Cd7ZnTe8 [F-43m], Mg at an interstitial site / a hydrogen-like model (on r2SCAN+rVV10's band mass) (remark: a hydrogen-like estimate) / EC − ED 0.01 eV / depth ΔE of the deepest defect level from the closer of Ec and Ev 0.06 eV
MgHgSi2P4 [I-4], interstitial Se / r2SCAN, against HSE06's band edges / EC − ED 1.39 eV / depth ΔE of the deepest defect level from the closer of Ec and Ev 0.81 eV